Zn$_2$TiSnO$_6$ (R3, rhombohedral); GGA-PBE; volume of the unit cell (hexagonal axes, 30 atoms) 340.1 Å³
ordered Ta$_{0.5}$Nb$_{2.5}$Te$_4$ (Pm, monoclinic); PET-OMat-S (machine-learned potential); conventional cell volume (14 atoms) 372.3 Å³
La$_2$MgAu$_3$Al$_4$ (P-4m2, tetragonal); r²SCAN; volume of the conventional unit cell 212.8 Å³; number of atoms in the cell 10
Ti$_2$RuB$_2$ (P4/mbm, tetragonal); r2SCAN+rVV10; volume of the conventional unit cell (Z = 2) 108.2 Å³; volume per atom 10.82 Å³
AuBe (R-3m); GGA-PBEsol; volume of the conventional unit cell (hexagonal axes) 80.24 Å³; number of formula units Z 3; volume per atom 13.37 Å³
FeB (I4$_1$/amd, tetragonal); MACE-MPA-0 (machine-learned potential); volume of the unit cell (Z = 8) 124.6 Å³
KV$_4$O$_{10}$ (Cmcm, orthorhombic); r²SCAN; unit cell volume (Z = 4) 795.0 Å³; volume per atom 13.25 Å³
CrRu$_{15}$GaGe$_{15}$ (R3, rhombohedral); r2SCANh; volume of the conventional unit cell (hexagonal axes, Z = 3) 1357 Å³
Hg$_6$S$_2$SeTe$_3$ (P3m1, trigonal); r²SCAN; unit-cell volume (Z = 1) 376.2 Å³; volume per atom 31.35 Å³
RbSc$_2$ThTe$_2$ (P4/mmm, tetragonal); r²SCAN; volume of the unit cell (6 atoms) 176.9 Å³; volume per atom 29.49 Å³
Sc2Zr3Co2 (C2/m); PET-OMat-S (machine-learned potential); volume of the conventional unit cell 275.1 Å³; number of formula units Z 2; volume per atom 19.65 Å³
Ti3Fe3Ir3InGa2 (Imm2); vdW-DF-C09; unit cell volume (24 atoms) 328.8 Å³